{"compound": "C4HClN2S2", "space_group": "P2_1/c", "method": "r2SCAN+rVV10", "effective mass of electrons along the crystallographic b axis [m0]": 1.5, "me* along c [m0]": 2.1, "electron effective mass perpendicular to the bc plane [m0]": 3.4}
{"compound": "NbRhGe", "space_group": "F-43m", "method": "r2SCAN", "hull distance [meV/atom]": 7, "cohesive energy [eV per atom]": 5.91, "theoretical density [g cm⁻³]": 8.51}
{"compound": "ScAl2B2N5", "space_group": "Imm2", "method": "PBEsol", "E_form [eV per atom]": -1.09}
{"compound": "MoO3", "space_group": "P63", "method": "r2SCAN shifted to the HSE06 gap", "index of refraction at 589 nm for light polarized perpendicular to the c-axis": 2.65, "refractive index at 589 nm for light polarized along c": 2.40, "observed": "MoO3 (Pnma): refractive index 2.3"}
{"compound": "Li2SnGeCl6", "space_group": "R3", "method": "r2SCAN+rVV10", "ΔE(VB1–VB2) [eV]": 0.09}
{"compound": "double perovskite NaBa2ReO6", "method": "r2SCAN", "hull distance [meV/atom]": 0.0, "cohesive energy [eV per atom]": 5.52, "theoretical density [g cm⁻³]": 6.74, "spin-orbit-corrected formation energy per atom [eV per atom]": -2.541}
{"compound": "TbPSe4", "space_group": "P-1", "method": "HSE06", "remark": "4f levels left out", "theoretical band gap [eV]": 1.98}
{"compound": "tetragonal W5Si3(110)/cubic CsAu(110) interface", "method": "r2SCAN+rVV10", "closest atomic contact across the interface [Å]": 2.59, "interfacial dipole shift [eV]": 2.36}